Compound  Space group  Case  Functional  Result
α-MoSi2  I4/mmm, tetragonal  -  DFT (r2SCAN)  mean interband ε2 from 800 to 2500 nm 4.1
LiNbO2  P63/mmc  Mn substituting for Li, 1 in 8  WC  net spin moment of the cell 4.048 μB; largest spin moment on one atom 4.075 μB
F10HPSr2  P-1, triclinic  -  hybrid DFT (HSE06)  theoretical least direct gap 8.94 eV; theoretical band gap with spin-orbit coupling 8.94 eV
Cmcm CaPtO3(011) on I-42d AgGaSe2(101)  -  -  r2SCAN+rVV10 with HSE06 band edges  valence offset (film less substrate) -1.41 eV; conduction offset (film less substrate) 0.31 eV
cubic AlAs  -  Al-site Ni (Ni_{Al}), 1 in every 16 substituted  MACE-MPA-0 (machine-learned potential)  substitution energy 1.57 eV
Cl4K2Mg  I4/mmm, tetragonal  -  r2SCAN+rVV10  mean Bader basin volume (K) 21.9 Å³; mean Bader basin volume (Mg) 5.3 Å³; mean Bader basin volume (Cl) 33.4 Å³
C16H6AuCuF10N2  P1, triclinic  -  r2SCAN+rVV10  elastic constant (C24) 10.3 GPa; elastic constant (C25) -4.2 GPa; elastic constant (C26) -0.9 GPa; elastic constant (C34) 3.3 GPa; elastic constant (C35) -3.7 GPa; elastic constant (C36) 0.6 GPa
Fe17N3Y2  P63/mmc, hexagonal  -  DFT (r2SCAN)  states at the Fermi level per eV per atom of its element (Y 4d) 0.32; states at the Fermi level per eV per atom of its element (Fe 3d) 0.33; states at the Fermi level per eV per atom of its element (N 2p) 0.27
SrPt4ZnSb  R-3  -  DFT (r2SCAN)  electrons per atom (filled shells, Pt 5d) 9.2; band centre from the Fermi level (filled shells, Pt 5d) -3.30 eV; electrons per atom (filled shells, Zn 3d) 10; band centre from the Fermi level (filled shells, Zn 3d) -7.51 eV; electrons per atom (filled shells, Sb 5s) 1.7; band centre from the Fermi level (filled shells, Sb 5s) -10.03 eV
LiLaAl4Si4  P-3m1  -  DFT (r2SCAN)  formation energy -0.26 eV/atom
Cs2AsTe3  P21/c  -  r2SCAN+rVV10  distance to the next valence band 0.08 eV
AgAlSeTe  Cc, monoclinic  300 K  r2SCAN+rVV10  lattice thermal conductivity 0.98 W/(m K); isotopically pure lattice thermal conductivity 0.98 W/(m K); lattice thermal conductivity in 100 nm grains 0.72 W/(m K); lattice thermal diffusivity 0.68 mm²/s; isochoric heat capacity 1.43 MJ/(m³ K); heat capacity weighted anharmonic linewidth percent of frequency 3.9